At the LAK level, EuCdGeSe₄ (Ama2) shows a unit-cell volume of 811.7 Å³, a number of formula units Z of 4 and a volume per atom of 28.99 Å³. At the LDA+U level, BaMnZnF₆ (P312) shows a unit cell volume (9 atoms) of 137.2 Å³. At the SevenNet-0 (machine-learned potential) level, Ge3HfF10 (Pmmm) shows a unit cell volume (14 atoms) of 172.6 Å³ and a volume per atom of 12.33 Å³. At the r²SCAN level, Zn₇B₃₆N₃₆ (Cm) shows a unit cell volume (158 atoms) of 1923 Å³ and a volume per atom of 12.17 Å³. At the MACE-MPA-0 (machine-learned potential) level, NiPdGe (P4/nmm) shows a conventional cell volume of 83.81 Å³, a number of formula units Z of 2 and a volume per atom of 13.97 Å³. At the PET-MAD-S 1.6 (machine-learned potential) level, SiGe (Pmma) shows a unit cell volume of 85.56 Å³ and a number of formula units Z of 2. According to HSE, PtB₃ (P6̄m2) has a cell volume (Z = 1) of 35.11 Å³. According to r²SCAN, LiCa2Al3 (R-3m) has a conventional cell volume (hexagonal axes, 18 atoms) of 392.2 Å³ and a volume per atom of 21.79 Å³. According to LDA, Cd₄SSe₂Te (R3m) has a unit-cell volume (hexagonal axes) of 675.4 Å³ and a number of atoms in the cell of 24. At the LDA level, wurtzite MgSe (P63mc) shows a unit cell volume of 101.2 Å³ and a number of formula units Z of 2. According to PET-OMAD-S (machine-learned potential), Ga₃Al₂PAs₄ (Cm) has a cell volume of 445.0 Å³, a number of atoms in the cell of 20 and a volume per atom of 22.25 Å³. According to r²SCAN, CaLaRh4Sn2 (P-6m2) has a unit cell volume of 164.2 Å³, a number of atoms in the cell of 8 and a volume per atom of 20.53 Å³. According to GGA-PBEsol, CsCl-type RuSi (Pm-3m) has a unit cell volume of 24.66 Å³ and a number of atoms in the cell of 2. According to MACE-MPA-0 (machine-learned potential), ZrTi₂V (P4/mmm) has a cell volume (4 atoms) of 70.13 Å³. At the GGA-PBE level, NiCuSnBi (P3m1) shows a cell volume V (Z = 1) of 78.82 Å³. According to r²SCAN, MnN₂ (C222) has a cell volume V of 157.2 Å³ and a number of formula units Z of 4. At the r²SCAN level, Hf₄VGa₃ (I4/mcm) shows a unit cell volume of 575.8 Å³ and a number of atoms in the cell of 32. According to r²SCAN, Ta₂NbC₂ (R3̄m) has a cell volume V (hexagonal axes) of 192.0 Å³ and a number of atoms in the cell of 15. According to GGA-PBEsol, HgZn2CdTe4 (Pm) has a unit cell volume (8 atoms) of 247.3 Å³. According to MACE-MPA-0 (machine-learned potential), FePd₂Pt (Fmmm) has a unit cell volume of 237.2 Å³ and a number of atoms in the cell of 16. At the PET-MAD-S 1.6 (machine-learned potential) level, Sc₄In₃N₇ (R3m) shows a unit cell volume (hexagonal axes, Z = 3) of 495.9 Å³ and a volume per atom of 11.81 Å³. According to r²SCAN+U, NiMn(PO4)2 (P21/m) has a unit cell volume of 255.4 Å³ and a number of formula units Z of 2. At the GGA-PBEsol level, HfZrTi₂O₈ (Pm) shows a volume of the conventional unit cell (12 atoms) of 220.4 Å³. According to HSE06+D3, InNHF (P3̄m1) has a volume of the conventional unit cell of 92.48 Å³ and a number of formula units Z of 2. According to r²SCAN, HfAg₇Au (Imm2) has a unit cell volume (Z = 2) of 319.9 Å³. According to r²SCAN, WIrCu (P4/nmm) has a cell volume of 83.58 Å³ and a number of formula units Z of 2. According to r²SCAN, LaScIr2Al (I-4m2) has a unit cell volume of 203.2 Å³ and a number of atoms in the cell of 10. According to PET-OMAD-S (machine-learned potential), YAg₂Al₂ (P4/nmm) has a volume of the unit cell (10 atoms) of 192.9 Å³. At the r²SCAN level, CALYO (CaYAlO₄) (Pnma) shows a volume of the unit cell (28 atoms) of 382.5 Å³ and a volume per atom of 13.66 Å³. According to GGA-PBEsol, CeCoGe₃ (I4mm) has a cell volume V of 174.3 Å³ and a number of atoms in the cell of 10. According to r²SCAN, HgZn₂SeTe₂ (P3m1) has a volume of the conventional unit cell of 172.9 Å³, a number of atoms in the cell of 6 and a volume per atom of 28.82 Å³. At the r²SCAN level, HfFeSi₃ (C222₁) shows a cell volume (Z = 4) of 276.4 Å³ and a volume per atom of 13.82 Å³.